Measurements on CdS (greenockite, P63mc) find a thermal conductivity of 14 W/(m K) (in the basal plane). Measurements on CdS (phase not stated) find a thermal conductivity of 0.2 W/(cm K) (along c, 300 K, lattice part). Calculations on zinc-blende CdS (space group F-43m) with HSE06 yield a lattice thermal conductivity along a at 300 K by the Boltzmann equation in HSE06 of 18.84 W/(m K), a lattice thermal conductivity along b at 300 K by the Boltzmann equation in HSE06 of 18.84 W/(m K), a lattice thermal conductivity along c at 300 K by the Boltzmann equation in HSE06 of 18.84 W/(m K), a free path beyond which half of the heat is carried at 300 K by the Boltzmann equation in HSE06 of 231.2 nm, a mean lattice thermal conductivity with one isotope of each element at 300 K by the Boltzmann equation in HSE06 of 19.88 W/(m K) and a share of the heat-carrying phonons' scattering that is by four-phonon collisions in HSE06 at 300 K of 29.4 %.